We ran DFT (r2SCAN) on CdCrO4 [Cmcm] and found that its field gradient Vzz (Cd) is 2.93 ×10²¹ V/m², its field gradient's asymmetry (Cd) is 0.86, its field gradient Vzz (Cr) is -0.75 ×10²¹ V/m², its field gradient's asymmetry (Cr) is 0.25, its quadrupole coupling size (Cr) is 2.73 MHz and its highest NQR line (Cr) is 1.38 MHz.